Calculated properties

Compound; Symmetry; System; Method; Remark; Result; expt.
Ti4P3S; P-6m2, No. 187; -; DFT-PBEsol; -; magnetic moment 0.00 μB/atom; -
ZnBaSi; P63/mmc, No. 194; n-type carriers; HSE06 with spin–orbit coupling; -; "Seebeck coefficient at 900 K (doping 1e+19 per cm³) -1 μV/K; Seebeck coefficient at 900 K (doping 1e+21 per cm³) -19 μV/K"; -
RhCuS2; R-3m, No. 166; -; DFT-r2SCAN; -; electron effective mass 0.36 m_e; -
Sr2BN2F; Pnma; electrons; r2SCAN with spin–orbit coupling; -; "Seebeck coefficient at 900 K (doping 1e+18 per cm³) -549 μV/K; Seebeck coefficient at 900 K (doping 1e+19 per cm³) -353 μV/K; Seebeck coefficient at 900 K (doping 1e+20 per cm³) -176 μV/K; Seebeck coefficient at 900 K (doping 1e+21 per cm³) -81 μV/K"; -
ordered Zr3.5Ti0.5CN; Imm2, No. 44; -; PET-MAD-S 1.6 (machine-learned potential); -; "highest zone-centre vibration of the computed cell 600.2 cm⁻¹; energy of mixing from Zr4CN and Ti4CN in the Cmmm structure 26.06 meV/atom"; -
PdTi3O; Pm-3m, No. 221; -; DFT-r2SCAN; -; states at the Fermi level 0.76 per eV per atom; -
Zn2HgTe3; Cc, No. 9; -; r2SCAN with spin–orbit coupling; The undoped crystal's own electrons and holes change the coefficient by 10 μV/K or more up to 10¹⁸ per cm³ at 900 K, and the second set's often at heavier doping and lower temperature too. Those values hang on the gap, and on giving electrons and holes the same relaxation time. r2SCAN usually makes a gap too narrow. HSE06 gives these bands a gap of 1.14 eV; "undoped Seebeck coefficient (best conducting, 600 K) -428 μV/K; undoped Seebeck coefficient (best conducting, 900 K) -280 μV/K; undoped Seebeck coefficient (second, 600 K) -448 μV/K; undoped Seebeck coefficient (second, 900 K) -292 μV/K; undoped Seebeck coefficient (third, 600 K) -418 μV/K; undoped Seebeck coefficient (third, 900 K) -267 μV/K"; -
VTiKBr6; C2/c, No. 15; -; r2SCAN+U+rVV10; -; "mean spins with what they induce (Ti) 1 μB; mean spins with what they induce (V) 3 μB"; -
Nb3O5; Cc, No. 9; -; DFT-r2SCAN; -; "energy above hull 116 meV/atom; cohesive energy 6.74 eV/atom; density 6.28 g/cm³"; -
Ag3PSe4; Pmn21, No. 31; substitutional bromine on the selenium site, Wyckoff site 2a, x = 0, y = 0.81, z = 0.07; r2SCAN with HSE06 band edges; -; "transition level above valence band (+1/0) 0.61 eV; transition level below conduction band (+1/0) 0.79 eV; transition level above valence band (0/-1) 0.69 eV; transition level below conduction band (0/-1) 0.71 eV"; -
Mn2PO4F; C2/c, No. 15; -; r2SCAN+U; -; "mean phonon frequency (Mn) 187 cm-1; mean phonon frequency (P) 645 cm-1; mean phonon frequency (O) 504 cm-1; mean phonon frequency (F) 244 cm-1"; -
Ru2BaGe2; Fddd, No. 70; -; DFT-r2SCAN; -; magnetic moment 0.00 μB/atom; -
Ta6U2O19; Cmcm, No. 63; -; r2SCAN+U; -; magnetisation 0.13 T; -
a-Si49C40H11 (density 2.428 g/cm³); -; -; r2SCAN+rVV10; a learned potential made the glass; "harmonic heat capacity (500 K) 1.05 J/(g K); harmonic heat capacity (600 K) 1.12 J/(g K)"; -
B2PAs; P3m1; -2.4% biaxial strain in the (0001) plane; DFT-PBEsol; -; volume 12.0 Å³/atom; -
β-Nb2N; -; -; DFT-r2SCAN; -; volume 13.5 Å³/atom; -
Bi3In3Y10; P-62m, No. 189; -; r2SCAN+rVV10; -; "width of the hyperbolic range of photon energy 0.00 eV; chroma C* 4; lightness L* 74; redness a* 1; yellowness b* 4; least plasma energy over polarisations 1.16 eV"; -
La2Si3O9; C2/m; -; DFT-r2SCAN; -; "electron mass (along b) 4.3 m_e; electron mass (at 27° from [101]) 15 m_e"; -
Ga2V2O7; C2/c; -; r2SCAN+U; -; "other spins edge below the valence band top 2.38 eV; other spins edge above the conduction band bottom 0.90 eV"; -
RhY7Br12; R-3, No. 148; -; r2SCAN+rVV10; -; bulk modulus 20 GPa; -
CrB/O-terminated diamond(111) Schottky junction; -; -; DFT-r2SCAN; -; interface energy -3.30 J/m²; -
AlCl3; C2/m, No. 12; -; BLYP; it relaxed far from the starting structure; formation energy -1.60 eV/atom; formation enthalpy -694 kJ/mol, or -1.8 eV/atom (298 K)
MnCrVNb; F-43m, No. 216; -; DFT-r2SCAN; -; states at the Fermi level 0.54 per eV per atom; -
InNb2; I4/mmm, No. 139; -; DFT-HSE06; -; "elastic constant C13 93.73 GPa; elastic constant C33 202.1 GPa; elastic constant C44 101.9 GPa; Poisson's ratio (Hill average) 0.264; longitudinal speed of sound in a polycrystal 5.398 km/s; transverse speed of sound in a polycrystal 3.059 km/s"; -
Sc3YO6; Ia-3, No. 206; substitutional zirconium on the yttrium site, at the allowed chemical potentials that minimize its formation energy; r2SCAN with HSE06 band edges; -; formation energy with Fermi level in mid gap -1.67 eV; -
Ga4In2Te5Se; Cm, No. 8; +1.5% isotropic strain within the (010) plane; PET-MAD-S 1.6+D3(BJ) (machine-learned potential); -; volume 31.8 Å³/atom; -
Mg2SiO4; Cmc21; at 300 K; DFT-r2SCAN; -; "lattice thermal conductivity 9.9 W/(m K); isotopically pure lattice thermal conductivity 10 W/(m K); lattice thermal conductivity in 100 nm grains 7.4 W/(m K); lattice thermal diffusivity 3.1 mm²/s; isochoric heat capacity 3.21 MJ/(m³ K); heat capacity weighted anharmonic linewidth percent of frequency 2.3"; Mg2SiO4 (forsterite, Pnma): thermal conductivity 3.3 W/(m K) (ceramic)
TiZr5N6; C2/m, No. 12; -; DFT-r2SCAN; -; "daylight through a 10 nm film 65 %; width of hyperbolic range 0.00 eV; mean interband ε2 from 800 to 2500 nm 5.1"; -
PbCdSe2; R3m; -; rVV10; -; volume 31.3 Å³/atom; -
scheelite-type HfSiO4; I41/a, No. 88; -; DFT-r2SCAN; -; "electron mass (in the ab plane) 4.0 m_e; electron mass (along c) 15 m_e"; -
BiPSe4; C2/c, No. 15; -; r2SCAN+rVV10; -; "energy above hull 133 meV/atom; cohesive energy 2.94 eV/atom; density 5.05 g/cm³; formation energy with spin-orbit coupling -0.084 eV/atom"; -
C7H13EuN2O12; P-1, No. 2; -; r2SCAN+rVV10 shifted to the HSE06 gap; -; "onset of direct absorption at 1 per μm 2.96 eV; calculated onset above band gap 0.00 eV; onset of direct absorption at 10 per μm 5.79 eV; direct absorption at 589 nm 0.00 per μm; efficiency of an ideal solar cell 0.5 μm thick by direct absorption 4.5 %"; -